With r2SCAN+rVV10, harmonic, we obtain for In4GeSb2Te [I-42m] an ω_max (r2SCAN) of 236 cm-1, a r2SCAN vibrational entropy at 298 K of 348.0 J/(mol K), a most negative vibrational frequency with the r2SCAN meta-GGA (0 if all frequencies are real) of 0 cm-1, a r2SCAN rms vibrational amplitude of Te per Cartesian direction at 0 K of 0.041 angstrom, an average vibrational frequency of Te (r2SCAN) of 101 cm-1 and a tellurium mean force constant ⟨F⟩ calculated with r2SCAN of 87 N/m.
Calculations on Ba3Zn2Sb4 [C2/m] with r2SCAN+rVV10, harmonic yield an ω_max (r2SCAN) of 185 cm-1, a r2SCAN vibrational entropy at 298 K of 414.0 J/(mol K), a most negative vibrational frequency with the r2SCAN meta-GGA (0 if all frequencies are real) of 0 cm-1, a one-dimensional root-mean-square displacement of zinc at 0 K from dispersion-corrected r2SCAN of 0.051 angstrom, an average vibrational frequency of Zn (r2SCAN) of 116 cm-1 and a zinc mean force constant ⟨F⟩ calculated with r2SCAN of 56 N/m.
With r2SCAN+rVV10, harmonic, we obtain for orthorhombic ScHf3Zr2CuTe2 [Pnma] an ω_max (r2SCAN) of 241 cm-1, a r2SCAN vibrational entropy at 298 K of 342.0 J/(mol K), a most negative vibrational frequency with the r2SCAN meta-GGA (0 if all frequencies are real) of 0 cm-1, a r2SCAN rms vibrational amplitude of Te per Cartesian direction at 0 K of 0.034 angstrom, an average vibrational frequency of Te (r2SCAN) of 142 cm-1 and a tellurium mean force constant ⟨F⟩ calculated with r2SCAN of 172 N/m.
With r2SCAN+rVV10, harmonic, we obtain for sulvanite Cu3NbTe4 an ω_max (r2SCAN) of 269 cm-1, a r2SCAN vibrational entropy at 298 K of 311.2 J/(mol K), a most negative vibrational frequency with the r2SCAN meta-GGA (0 if all frequencies are real) of 0 cm-1, a r2SCAN rms vibrational amplitude of Te per Cartesian direction at 0 K of 0.0385 angstrom, an average vibrational frequency of Te (r2SCAN) of 121 cm-1 and a tellurium mean force constant ⟨F⟩ calculated with r2SCAN of 138 N/m.